Simulation summary

According to r2SCAN+SOC, n-type carriers in rhombohedral LiSr$_3$NbO$_6$ [R$\bar{3}$c, #167] has a Seebeck coefficient at 300 K and a carrier concentration of 1e+18 cm⁻³ of -670 μV K⁻¹, a Seebeck coefficient at 300 K and a carrier concentration of 1e+19 cm⁻³ of -472 μV K⁻¹, a Seebeck coefficient at 300 K and a carrier concentration of 1e+20 cm⁻³ of -279 μV K⁻¹ and a Seebeck coefficient at 300 K and a carrier concentration of 1e+21 cm⁻³ of -111 μV K⁻¹.
According to HSE06+SOC, n-type carriers in monoclinic P$_2$S$_7$ [P2$_1$/c, #14] has a Seebeck coefficient at 300 K and a carrier concentration of 1e+18 cm⁻³ of -607 μV K⁻¹, a Seebeck coefficient at 300 K and a carrier concentration of 1e+19 cm⁻³ of -409 μV K⁻¹, a Seebeck coefficient at 300 K and a carrier concentration of 1e+20 cm⁻³ of -214 μV K⁻¹ and a Seebeck coefficient at 300 K and a carrier concentration of 1e+21 cm⁻³ of -47 μV K⁻¹.
At the r2SCAN+SOC level, hole carriers in calcite-type indium orthoborate [R$\bar{3}$c, #167] shows a Seebeck coefficient at 300 K and a carrier concentration of 1e+18 cm⁻³ of 737 μV K⁻¹, a Seebeck coefficient at 300 K and a carrier concentration of 1e+19 cm⁻³ of 539 μV K⁻¹, a Seebeck coefficient at 300 K and a carrier concentration of 1e+20 cm⁻³ of 343 μV K⁻¹ and a Seebeck coefficient at 300 K and a carrier concentration of 1e+21 cm⁻³ of 161 μV K⁻¹.
According to r2SCAN+SOC, holes in Ca3(BH4)3(BO3) [Cmc21] has a Seebeck coefficient at 300 K and a carrier concentration of 1e+18 cm⁻³ of 633 μV K⁻¹, a Seebeck coefficient at 300 K and a carrier concentration of 1e+19 cm⁻³ of 435 μV K⁻¹, a Seebeck coefficient at 300 K and a carrier concentration of 1e+20 cm⁻³ of 242 μV K⁻¹ and a Seebeck coefficient at 300 K and a carrier concentration of 1e+21 cm⁻³ of 83 μV K⁻¹.